DFT results

r2SCAN+rVV10 with HSE06 band edges run on tungsten sulfoselenide (#187), F substituting for S, under the most favorable growth conditions for the defect finished: formation energy (charge +1, Fermi level at VBM) = 1.52 eV, formation energy (charge 0, Fermi level at VBM) = 1.90 eV, formation energy (charge -1, Fermi level at VBM) = 3.15 eV
r2SCAN+rVV10 with HSE06 band edges run on 2H-molybdenum disulfide (#194), Te substituting for S, under the most favorable growth conditions for the defect finished: formation energy (charge 0, Fermi level at VBM) = 0.22 eV
r2SCAN with HSE06 band edges run on SrAgSF (#129), Li substituting for Sr, under the most favorable growth conditions for the defect (remark: The perfect crystal gains by a distortion that a defect or a carrier set off in another calculation, so it is probably unstable at 0 K, and these numbers are for the undistorted form) finished: formation energy (charge 0, Fermi level at VBM) = 1.65 eV, formation energy (charge -1, Fermi level at VBM) = 1.70 eV
r2SCAN+rVV10 with HSE06 band edges run on 3R-molybdenum ditelluride (#160), H at an interstitial site, under the most favorable growth conditions for the defect (remark: further charges may be stable) finished: formation energy (charge +1, Fermi level at VBM) = 0.45 eV, formation energy (charge 0, Fermi level at VBM) = 1.66 eV, formation energy (charge -3, Fermi level at VBM) = 5.82 eV
r2SCAN+rVV10 with HSE06 band edges run on K₂Mg₂AsP (#99), Pr substituting for K, 1b (0.5 0.5 0.28), allowed μi giving the lowest defect E_form finished: formation energy (charge +2, Fermi level at VBM) = -0.97 eV, formation energy (charge +1, Fermi level at VBM) = 0.48 eV, formation energy (charge 0, Fermi level at VBM) = 2.52 eV, formation energy (charge -1, Fermi level at VBM) = 5.13 eV
r2SCAN with HSE06 band edges run on CuMg₂InS₄ (#121), Cu-on-Mg antisite defect, under the most favorable growth conditions for the defect finished: formation energy (charge -1, Fermi level at VBM) = 1.51 eV
r2SCAN with HSE06 band edges run on ε-bismuth oxide, N substituting for O, 8e site at (0.13, 0.06, 0.83), most favorable growth conditions for the defect finished: formation energy (charge +3, Fermi level at VBM) = -0.83 eV, formation energy (charge +2, Fermi level at VBM) = 0.45 eV, formation energy (charge 0, Fermi level at VBM) = 3.39 eV, formation energy (charge -1, Fermi level at VBM) = 4.64 eV
r2SCAN with HSE06 band edges run on Mg₂Zn₃SeS₄ (#119), vacancy on the Mg sublattice, under the most favorable growth conditions for the defect (remark: further charges may be stable) finished: formation energy (charge +4, Fermi level at VBM) = 1.48 eV, formation energy (charge +3, Fermi level at VBM) = 1.07 eV, formation energy (charge +2, Fermi level at VBM) = 1.04 eV, formation energy (charge 0, Fermi level at VBM) = 2.40 eV, formation energy (charge -1, Fermi level at VBM) = 3.17 eV, formation energy (charge -2, Fermi level at VBM) = 5.19 eV
r2SCAN+rVV10 with HSE06 band edges run on In₂MoO₄(TeO₃)₂ (#14), Pr substituting for In, 4e site at (0.03, 0.21, 0.19), most favorable growth conditions for the defect finished: formation energy (charge +2, Fermi level at VBM) = -2.10 eV
r2SCAN with HSE06 band edges run on nowackiite (Cu₆Zn₃As₄S₁₂), Se substituting for As, 9b (0.16 0.12 1.0), allowed μi giving the lowest defect E_form (remark: further charges may be stable) finished: formation energy (charge +1, Fermi level at VBM) = 1.18 eV, formation energy (charge 0, Fermi level at VBM) = 1.54 eV, formation energy (charge -1, Fermi level at VBM) = 2.30 eV, formation energy (charge -2, Fermi level at VBM) = 3.68 eV, formation energy (charge -3, Fermi level at VBM) = 4.99 eV
r2SCAN with HSE06 band edges run on Cd₂BeO₃ (#36), Li substituting for Cd, under the most favorable growth conditions for the defect finished: formation energy (charge +1, Fermi level at VBM) = 1.17 eV, formation energy (charge 0, Fermi level at VBM) = 1.29 eV, formation energy (charge -1, Fermi level at VBM) = 2.00 eV
r2SCAN+rVV10 with HSE06 band edges run on CsAgO (#139), N substituting for O, under the most favorable growth conditions for the defect finished: formation energy (charge 0, Fermi level at VBM) = 3.46 eV, formation energy (charge -1, Fermi level at VBM) = 5.76 eV